Simulation summary

(NH4)2RuCl6 (Fm-3m, No. 225) / r2SCAN+rVV10 / electron density of states mass 2.8 m_e / effective density of conduction states at 300 K 1.2e+20 per cm³ / distance to the next conduction band of its spin 0.00 eV / distance to the conduction bottom of the other spin 1.17 eV / hole mass 4.4 m_e / hole density of states mass 7.7 m_e
radium lanthanum protactinium oxide Ra2LaPaO6 (Fm-3m, No. 225) / r²SCAN / electron density of states mass 35 m_e / effective density of conduction states at 300 K 5.1e+21 per cm³ / distance to the next conduction band 0.34 eV / hole mass 0.88 m_e / hole density of states mass 4.5 m_e / effective density of valence states at 300 K 2.4e+20 per cm³
rubidium lithium zinc chloride RbLiZnCl4 (P21/m, No. 11) / r2SCAN+rVV10 / electron density of states mass 0.47 m_e / effective density of conduction states at 300 K 8.1e+18 per cm³ / distance to the next conduction band 1.19 eV / hole mass 2.0 m_e / hole density of states mass 5.1 m_e / effective density of valence states at 300 K 2.9e+20 per cm³
potassium barium actinium fluoride KBa2AcF8 (I-4m2, No. 119) / r²SCAN / electron density of states mass 0.52 m_e / effective density of conduction states at 300 K 9.4e+18 per cm³ / distance to the next conduction band 0.62 eV / hole mass 16 m_e / hole density of states mass 23 m_e / effective density of valence states at 300 K 2.8e+21 per cm³
KCeSiS4 (P21, No. 4) / r2SCAN+rVV10 / electron density of states mass 14 m_e / effective density of conduction states at 300 K 1.3e+21 per cm³ / distance to the next conduction band of its spin 0.00 eV / distance to the conduction bottom of the other spin 0.71 eV / hole density of states mass 16 m_e / effective density of valence states at 300 K 1.6e+21 per cm³
barium strontium ruthenium oxide Ba3SrRu2O9 (P-3m1, No. 164) / r²SCAN / electron density of states mass 5.1 m_e / effective density of conduction states at 300 K 2.9e+20 per cm³ / distance to the next conduction band of its spin 0.19 eV / hole mass 3.6 m_e / hole density of states mass 8.2 m_e / effective density of valence states at 300 K 5.9e+20 per cm³
CoTe2O5 (Pnma, No. 62) / r2SCAN+U / electron density of states mass 2.5 m_e / effective density of conduction states at 300 K 9.8e+19 per cm³ / distance to the next conduction band of its spin 0.05 eV / hole mass 3.8 m_e / hole density of states mass 3.1 m_e / effective density of valence states at 300 K 1.3e+20 per cm³
Li2In2Te3Se (C2, No. 5) / r2SCAN+rVV10 / electron density of states mass 0.25 m_e / effective density of conduction states at 300 K 3.1e+18 per cm³ / distance to the next conduction band 0.79 eV / hole mass 0.56 m_e / hole density of states mass 0.96 m_e / effective density of valence states at 300 K 2.4e+19 per cm³